Within r2SCAN+U, PuRbGe2Cl8 in P-1 is found to have a Rb 4p orbital occupancy per atom of 6.0, an occupied Rb 4p band center relative to the valence band maximum of -9.84 eV, a Pu 6d orbital occupancy per atom of 1.7, a Pu 5f orbital occupancy per atom of 5.2, an occupied Pu 5f band center relative to the valence band maximum of -0.54 eV and a Ge 4s orbital occupancy per atom of 1.9.
Tl2Cr3O12 (thallium chromium oxide) in Pbcn was studied in DFT (r2SCAN), where its O 2p orbital occupancy per atom equals 4.7 and its occupied O 2p band center relative to the valence band maximum equals -2.00 eV.